Q: What does r2SCAN meta-GGA give for LaNiP in P63/mmc?
A: The shear modulus G is 51.1 GPa, the Young's modulus (Y) is 133 GPa, the Poisson's ratio is 0.31, the mass per unit volume is 6.61 g/cm³, the bulk modulus is 113 GPa and the universal anisotropic index is 0.04.

Task: estimate the r2SCAN meta-GGA result for CaSnF6 in P312.
Answer: shear modulus G 17.8 GPa, Young's modulus (Y) 45.3 GPa, Poisson's ratio 0.27, mass per unit volume 3.72 g/cm³, bulk modulus 30.1 GPa and universal anisotropic index 4.6

Task: estimate the r2SCAN meta-GGA result for Ca4Ge3In in Pmm2.
Answer: shear modulus G 34.6 GPa, Young's modulus (Y) 83.4 GPa, Poisson's ratio 0.20, mass per unit volume 3.90 g/cm³, bulk modulus 46.9 GPa and universal anisotropic index 0.12

Task: estimate the r2SCAN meta-GGA result for Pd3AgB in Pm-3m.
Answer: shear modulus G 57.1 GPa, Young's modulus (Y) 153 GPa, Poisson's ratio 0.34, mass per unit volume 10.1 g/cm³, bulk modulus 162 GPa and universal anisotropic index 1.0

Task: estimate the r2SCAN meta-GGA result for C3NSc8 in R-3m.
Answer: shear modulus G 59 GPa and Young's modulus (Y) 146 GPa

Task: estimate the r2SCAN+rVV10 result for As3Ge2Hg2P in C2.
Answer: shear modulus G 33 GPa and Young's modulus (Y) 84 GPa

Task: estimate the r2SCAN meta-GGA result for Na8O6Sn in P63cm.
Answer: shear modulus G 27 GPa and Young's modulus (Y) 70 GPa

Q: What does r2SCAN meta-GGA give for Ba3Hf2KNbO10 in Amm2?
A: The shear modulus G is 65 GPa and the Young's modulus (Y) is 163 GPa.

Task: estimate the r2SCAN meta-GGA result for AgAl3La2 in P63/mmc.
Answer: shear modulus G 43.0 GPa, Young's modulus (Y) 108 GPa, Poisson's ratio 0.25, mass per unit volume 5.78 g/cm³, bulk modulus 72.2 GPa and universal anisotropic index 0.02

Task: estimate the r2SCAN meta-GGA result for CaGePd in Imm2.
Answer: shear modulus G 38.0 GPa, Young's modulus (Y) 99.0 GPa, Poisson's ratio 0.30, mass per unit volume 6.11 g/cm³, bulk modulus 81.9 GPa and universal anisotropic index 0.26

Q: What does r2SCAN meta-GGA give for Nb5VIr2 in P-4m2?
A: The shear modulus G is 111 GPa, the Young's modulus (Y) is 289 GPa, the Poisson's ratio is 0.30, the mass per unit volume is 11.3 g/cm³, the bulk modulus is 235 GPa and the universal anisotropic index is 0.46.

Q: What does r2SCAN+rVV10 give for Bi2Pd2Sr in P21/m?
A: The shear modulus G is 16.6 GPa, the Young's modulus (Y) is 46.5 GPa, the Poisson's ratio is 0.40, the mass per unit volume is 9.50 g/cm³, the bulk modulus is 74.8 GPa and the universal anisotropic index is 0.44.

Task: estimate the r2SCAN+U result for Mg2O3V in Fddd.
Answer: shear modulus G 124 GPa and Young's modulus (Y) 300 GPa

Task: estimate the r2SCAN meta-GGA result for Er2Ir3Sn5 in Cmc21.
Answer: shear modulus G 50 GPa and Young's modulus (Y) 132 GPa

Q: What does r2SCAN meta-GGA give for Rh4Sb4Sr3 in Immm?
A: The shear modulus G is 27.1 GPa, the Young's modulus (Y) is 73.0 GPa, the Poisson's ratio is 0.34, the mass per unit volume is 7.20 g/cm³, the bulk modulus is 72.7 GPa and the universal anisotropic index is 0.66.

Task: estimate the r2SCAN meta-GGA result for CaScIn2 in P4/mmm.
Answer: shear modulus G 37.2 GPa, Young's modulus (Y) 90.6 GPa, Poisson's ratio 0.22, mass per unit volume 5.28 g/cm³, bulk modulus 53.0 GPa and universal anisotropic index 0.46